Formula; Symmetry; Functional; Magnetic moment [μB per atom]
NiPt₂Zn; Cmmm; r2SCAN meta-GGA; 0.28